Computed values

Calculations on melt-quenched amorphous 69.2Ta2O5-17.8La2O3-13.1SiO2 (mol%) with r²SCAN+rVV10 (remark: a learned potential made the glass) yield a dielectric constant (electronic part) of 4.17 and a relative permittivity εr (static) of 19.1. With r²SCAN+rVV10, we obtain for amorphous In72Ga18Zn10 oxide (remark: a learned potential made the glass) a dielectric constant (electronic part) of 4.36 and a relative permittivity εr (static) of 15.2.